Computed values

PBEsol gives BaSrGe4 (space group P2/m) (on the lattice of BaSrSi4) a computed band gap of 0.00 eV.

HSE06 predicts that GaVO4 (space group I-4) (at 2 GPa) (remark: doubtful: two programs disagree under PBEsol) has a V/N of 17.3 Å³/atom.

PBEsol gives rhombohedral Be1 S4 Se1 Zn4 (space group R3m, No. 160) a frequency of the lowest Γ-point optical mode (negative values denote imaginary frequencies) of 44.89 cm-1.

r2SCAN+rVV10 predicts that rhombohedral Cr1 Te8 Zr3 (space group R-3m, No. 166) has a V_zz(Cr) of -2.10 ×10²¹ V/m², a Cr quadrupolar asymmetry parameter η_Q of 0.01, a magnitude of e²qQ/h at the Cr site of 7.61 MHz, a maximum chromium nuclear quadrupole resonance (NQR) frequency of 3.80 MHz, a V_zz(Zr) of -4.07 ×10²¹ V/m² and a Zr quadrupolar asymmetry parameter η_Q of 0.21.

r2SCAN+U predicts that orthorhombic B1 Nb1 Ni2 O6 (space group Pnma, No. 62) has a B rms displacement from equilibrium along a, ⟨u_a²⟩^(1/2), at 298 K of 0.065 Å, a u_rms(B) along b at 298 K of 0.068 Å, a B c-axis RMS displacement at 298 K of 0.058 Å, an O rms displacement from equilibrium along a, ⟨u_a²⟩^(1/2), at 298 K of 0.069 Å, a u_rms(O) along b at 298 K of 0.070 Å and an O c-axis RMS displacement at 298 K of 0.069 Å.

r2SCAN predicts that rhombohedral Ag1 C2 O6 Tl1 (space group R-3, No. 148) has a formation energy from the elements of -1.09 eV atom⁻¹.

HSE06 gives monoclinic ordered KCu2NbTe0.25Se3.75 (space group Cm, No. 8) a computed widest DOS gap near the Fermi level E_F of 2.269 eV and a computed gap between the highest occupied and lowest unoccupied levels of 2.269 eV.

r2SCAN + spin-orbit coupling predicts that orthorhombic B3 Fr1 H12 Sr1 (space group P2_12_12, No. 18) has a valence-band spin-splitting energy of 8 meV, an α (VB spin splitting) of 0.09 eV Å and a conduction-electron spin splitting of 1 meV.